Calculated properties

| crystal | space group | theory | result |
|---|---|---|---|
| Ga7PtLa2 | P-4m2, tetragonal | DFT-r2SCAN | imaginary dielectric function ε2 (interband only) at 3 eV 15; imaginary dielectric function ε2 (interband only) at 5 eV 8.5 |
| NbPd2 | I4/mmm | DFT-r2SCAN | imaginary dielectric function ε2 (interband only) at 3 eV 33; imaginary dielectric function ε2 (interband only) at 5 eV 9.5 |
| MgRhIn3 | Cmcm | DFT-r2SCAN | imaginary dielectric function ε2 (interband only) at 0.5 eV 74; imaginary dielectric function ε2 (interband only) at 0.75 eV 60; imaginary dielectric function ε2 (interband only) at 1 eV 48; imaginary dielectric function ε2 (interband only) at 1.25 eV 37; imaginary dielectric function ε2 (interband only) at 1.5 eV 31; imaginary dielectric function ε2 (interband only) at 2 eV 20 |
| CaCu4Au8 | I4/mmm | DFT-r2SCAN | imaginary dielectric function ε2 (interband only) at 3 eV 8.7; imaginary dielectric function ε2 (interband only) at 5 eV 4.6 |
| Y2Ir3PtGe4 | P-4m2 | DFT-r2SCAN | imaginary dielectric function ε2 (interband only) at 3 eV 9.1; imaginary dielectric function ε2 (interband only) at 5 eV 8.0 |
| Cu2MgY2 | Immm, orthorhombic | DFT-r2SCAN | imaginary dielectric function ε2 (interband only) at 0.5 eV 50; imaginary dielectric function ε2 (interband only) at 0.75 eV 39; imaginary dielectric function ε2 (interband only) at 1 eV 36; imaginary dielectric function ε2 (interband only) at 1.25 eV 27; imaginary dielectric function ε2 (interband only) at 1.5 eV 22; imaginary dielectric function ε2 (interband only) at 2 eV 12 |
| AlGa3Ag | P63mc, hexagonal | DFT-r2SCAN | imaginary dielectric function ε2 (interband only) at 3 eV 6.0; imaginary dielectric function ε2 (interband only) at 5 eV 1.6 |
| Sn6Ir4Zr | I-42m, tetragonal | DFT-r2SCAN | imaginary dielectric function ε2 (interband only) at 0.5 eV 55; imaginary dielectric function ε2 (interband only) at 0.75 eV 23; imaginary dielectric function ε2 (interband only) at 1 eV 12; imaginary dielectric function ε2 (interband only) at 1.25 eV 13; imaginary dielectric function ε2 (interband only) at 1.5 eV 12; imaginary dielectric function ε2 (interband only) at 2 eV 11 |
| PdNdP | P63/mmc, hexagonal | DFT-r2SCAN | imaginary dielectric function ε2 (interband only) at 0.5 eV 2.8; imaginary dielectric function ε2 (interband only) at 0.75 eV 2.3; imaginary dielectric function ε2 (interband only) at 1 eV 2.5; imaginary dielectric function ε2 (interband only) at 1.25 eV 8.5; imaginary dielectric function ε2 (interband only) at 1.5 eV 29; imaginary dielectric function ε2 (interband only) at 2 eV 18 |
| In3AgSr2 | Cm, monoclinic | DFT-r2SCAN | imaginary dielectric function ε2 (interband only) at 3 eV 11; imaginary dielectric function ε2 (interband only) at 5 eV 4.2 |
| Ir2Ti2Ca | I4/mmm, tetragonal | DFT-r2SCAN | imaginary dielectric function ε2 (interband only) at 0.5 eV 44; imaginary dielectric function ε2 (interband only) at 0.75 eV 30; imaginary dielectric function ε2 (interband only) at 1 eV 17; imaginary dielectric function ε2 (interband only) at 1.25 eV 16; imaginary dielectric function ε2 (interband only) at 1.5 eV 16; imaginary dielectric function ε2 (interband only) at 2 eV 13 |
| Mo3Ta | P4/nmm, tetragonal | DFT-r2SCAN | imaginary dielectric function ε2 (interband only) at 0.5 eV 44; imaginary dielectric function ε2 (interband only) at 0.75 eV 60; imaginary dielectric function ε2 (interband only) at 1 eV 40; imaginary dielectric function ε2 (interband only) at 1.25 eV 36; imaginary dielectric function ε2 (interband only) at 1.5 eV 34; imaginary dielectric function ε2 (interband only) at 2 eV 28 |
| Al2Ni8Si | C2/m, monoclinic | DFT-r2SCAN | imaginary dielectric function ε2 (interband only) at 0.5 eV 75; imaginary dielectric function ε2 (interband only) at 0.75 eV 51; imaginary dielectric function ε2 (interband only) at 1 eV 39; imaginary dielectric function ε2 (interband only) at 1.25 eV 33; imaginary dielectric function ε2 (interband only) at 1.5 eV 25; imaginary dielectric function ε2 (interband only) at 2 eV 17 |
| MoNb6Ta2 | P-1, triclinic | DFT-r2SCAN | imaginary dielectric function ε2 (interband only) at 3 eV 18; imaginary dielectric function ε2 (interband only) at 5 eV 21 |
| AuAgSc2 | Fm-3m, cubic | DFT-r2SCAN | imaginary dielectric function ε2 (interband only) at 0.5 eV 75; imaginary dielectric function ε2 (interband only) at 0.75 eV 21; imaginary dielectric function ε2 (interband only) at 1 eV 8.9; imaginary dielectric function ε2 (interband only) at 1.25 eV 5.9; imaginary dielectric function ε2 (interband only) at 1.5 eV 6.9; imaginary dielectric function ε2 (interband only) at 2 eV 4.9 |
| Zn3Ag4Sr2 | Fmmm, orthorhombic | DFT-r2SCAN | imaginary dielectric function ε2 (interband only) at 0.5 eV 108; imaginary dielectric function ε2 (interband only) at 0.75 eV 51; imaginary dielectric function ε2 (interband only) at 1 eV 32; imaginary dielectric function ε2 (interband only) at 1.25 eV 26; imaginary dielectric function ε2 (interband only) at 1.5 eV 19; imaginary dielectric function ε2 (interband only) at 2 eV 8.6 |